Computed values

MgScInSiO6 (R3)
functional: MACE-MPA-0 (machine-learned potential)
cell volume (hexagonal axes): 316.5 Å³
number of atoms in the cell: 30

trigonal K2LuScS4 (P-3m1, no. 164)
functional: HSE
cell volume (Z = 1): 191.8 Å³

trigonal Cu2Ga3 (P-3m1, no. 164)
functional: HSE
conventional cell volume (5 atoms): 77.15 Å³
volume per atom: 15.43 Å³

cubic MgLaYAl (F-43m, no. 216)
functional: r²SCAN
cell volume: 433.3 Å³
number of formula units Z: 4
volume per atom: 27.08 Å³

rhombohedral CuCoF3 (R-3c, no. 167)
functional: r2SCAN+U
unit cell volume (hexagonal axes): 345.3 Å³
number of formula units Z: 6

cubic Ca3TlN (Pm-3m, no. 221)
functional: r2SCAN+rVV10
unit cell volume: 117.3 Å³
number of atoms in the cell: 5
volume per atom: 23.46 Å³

SnSiC2 (P-4m2)
functional: r²SCAN
cell volume: 51.78 Å³
number of atoms in the cell: 4

rock salt muriate of potash (Fm-3m, no. 225)
functional: AFQMC
unit cell volume: 241.4 Å³
number of atoms in the cell: 8